First-principles data

Calculations on GaAs incorporating 25% AlAs and 10^18.35 beryllium atoms per cm³, grown at 400 °C with anion share 1 under a hydrogen pressure of 10^−1 bar and subsequently heat-treated at 400 °C with our DFT code (r2SCAN) yield a log10 of the holes per cm³ of 18.26 and a supersaturation of -0.0609 eV.
With our DFT code (r2SCAN), we obtain for GaAs–AlAs mixed crystal with 32% AlAs and Be impurities at a density of 10^18.5 cm⁻³ (growth conditions: 600 °C, anion share 0.5) a log10 of the holes per cm³ of 18.41, a log10 of the solubility per cm³ of 19.93 and a supersaturation of -0.520 eV.
With VASP (PBEsol), we obtain for WS2, doped with 10^18.35 cm⁻³ Ta, grown at 700 °C with anion share 0.1 a log10 of the holes per cm³ of 17.82, an acceptor level of 0.110 eV, a log10 of the solubility per cm³ of 20.75 and a supersaturation of -1.07 eV.
With HSE (33% exact exchange) defect energies in mass action, we obtain for sodium-doped SnSe with a dopant concentration of 10^19.83 cm⁻³, grown at 700 °C and anion share 1 a log10 of the holes per cm³ of 20.01, a log10 of the compensating charge per cm³ of 16.91, a log10 of the solubility per cm³ of 20.07 and a supersaturation of -0.0785 eV.
With VASP (PBEsol with hybrid band edges), we obtain for cubic (3C) SiC with aluminum doping of 10^16.5 cm⁻³, grown at 1200 °C and anion share 1 a log10 of the holes per cm³ of 16.49, an acceptor level of 0.0839 eV and a supersaturation of -0.825 eV.
With our DFT code (r2SCAN), we obtain for GaAs, doped with 10^17.9 cm⁻³ Zn, grown at 1000 °C with anion share 0.94 and 10^−1.5 bar of hydrogen, annealed at 425 °C a log10 of the holes per cm³ of 17.81, a log10 of the compensating charge per cm³ of 16.66, a log10 of the solubility per cm³ of 20.55 and a supersaturation of -1.27 eV.
With VASP (PBEsol with hybrid band edges), we obtain for GaAs–AlAs mixed crystal with 40% AlAs and Be impurities at a density of 10^17.6 cm⁻³ (growth conditions: 900 °C, anion share 0.7) a log10 of the holes per cm³ of 17.52 and a supersaturation of -1.08 eV.
With our DFT code (r2SCAN), we obtain for AlSb with 40% AlAs, doped with 10^19.45 cm⁻³ Be, grown at 900 °C with anion share 0.66 and 10^−1 bar of hydrogen, annealed at 450 °C a log10 of the holes per cm³ of 19.45 and a supersaturation of -0.318 eV.
With our DFT code (r2SCAN), we obtain for GaSb with 40% AlSb, doped with 10^18.85 cm⁻³ Be, grown at 400 °C with anion share 0.85 and 10^−3 bar of hydrogen, annealed at 350 °C a log10 of the holes per cm³ of 18.85, an acceptor level of 0.0177 eV and a supersaturation of -0.393 eV.
With our DFT code (r2SCAN), we obtain for WSe2, doped with 10^20.55 cm⁻³ Nb, grown at 1100 °C with anion share 0.85 a log10 of the holes per cm³ of 20.55, a log10 of the solubility per cm³ of 20.96 and a supersaturation of -0.270 eV.
Calculations on SnS, doped with 10^19.83 cm⁻³ Na, grown at 700 °C with anion share 1 with VASP (PBEsol with hybrid band edges) yield a log10 of the holes per cm³ of 20.01, a log10 of the compensating charge per cm³ of 15.18, a log10 of the solubility per cm³ of 20.55 and a supersaturation of -0.310 eV.
Calculations on AlAs incorporating 40% GaAs and 10^19.3 beryllium atoms per cm³, grown at 600 °C with anion share 0.66 under a hydrogen pressure of 10^−1 bar and subsequently heat-treated at 450 °C with our DFT code (r2SCAN) yield a log10 of the holes per cm³ of 19.30 and a supersaturation of -0.178 eV.
With VASP (PBEsol with hybrid band edges), we obtain for Si, doped with 10^20.25 cm⁻³ B, grown at 700 °C a log10 of the holes per cm³ of 20.25, an acceptor level of 0.0274 eV and a supersaturation of 0.600 eV.
Calculations on Si, doped with 10^19 cm⁻³ Ga, grown at 1000 °C with VASP (PBEsol with hybrid band edges) yield a log10 of the holes per cm³ of 19.00, an acceptor level of 0.0431 eV, a log10 of the compensating charge per cm³ of 13.07, a log10 of the solubility per cm³ of 19.69 and a supersaturation of -0.308 eV.
With our DFT code (r2SCAN), we obtain for Si with 25% Ge, doped with 10^20.11 cm⁻³ Ga, grown at 600 °C a log10 of the holes per cm³ of 20.11, an acceptor level of 0.0320 eV and a supersaturation of 0.0754 eV.
With VASP (PBEsol), we obtain for a crystal of GaP with zinc doping of 10^17.45 per cm³, thermally annealed at 550 °C following 1000 °C growth at anion share 0.8 under hydrogen at 10^−1 bar a log10 of the holes per cm³ of 17.40, a log10 of the compensating charge per cm³ of 15.34 and a supersaturation of -1.13 eV.
With VASP (PBEsol with hybrid band edges), we obtain for CuInSe2:Zn (30% CuGaSe2, [Zn] = 10^18 cm⁻³, growth temperature 600 °C, anion share 1, Cu share 1) a log10 of the holes per cm³ of 17.45 and a supersaturation of -0.648 eV.
Calculations on lithium-doped ZnSe with a dopant concentration of 10^17.33 cm⁻³, grown at 1000 °C and anion share 0.98 with our DFT code (r2SCAN) yield a log10 of the holes per cm³ of 18.07, a log10 of the compensating charge per cm³ of 15.04 and a supersaturation of -1.21 eV.
Calculations on cadmium-doped InSe with a dopant concentration of 10^20.2 cm⁻³, grown at 650 °C and anion share 0.6 with our DFT code (r2SCAN) yield a log10 of the holes per cm³ of 18.76, a log10 of the compensating charge per cm³ of 19.8, a log10 of the solubility per cm³ of 18.27 and a supersaturation of 0.388 eV.
With VASP (PBEsol with hybrid band edges), we obtain for AlSb, doped with 10^19.76 cm⁻³ Zn, grown at 900 °C with anion share 0.8 and 10^−1 bar of hydrogen, annealed at 450 °C a log10 of the holes per cm³ of 19.74, a log10 of the solubility per cm³ of 20.18 and a supersaturation of -0.168 eV.
Calculations on beryllium-doped GaAs with a dopant concentration of 10^19.7 cm⁻³, grown at 800 °C and anion share 0.5 with HSE (33% exact exchange) defect energies in mass action yield a log10 of the holes per cm³ of 19.70 and a supersaturation of -0.119 eV.
Calculations on diamond (C), doped with 10^20.27 cm⁻³ B, grown at 1700 °C with HSE06 (33% exact exchange in cubic BN) defect energies in mass action yield a log10 of the holes per cm³ of 19.44, a log10 of the solubility per cm³ of 19.82 and a supersaturation of 0.379 eV.